When MoSbOF₉ (No. 14) is calculated with r2SCAN+rVV10, the ΔE_hull is 0.0 meV atom⁻¹, the cohesion energy is 4.18 eV/atom, the density is 3.96 g/cm³ and the formation energy per atom including spin-orbit coupling is -2.540 eV/atom. We ran r2SCAN+U on Zn₂MnWO₆ (No. 146) and found that its ΔE_hull is 68 meV atom⁻¹ and its density is 6.98 g/cm³.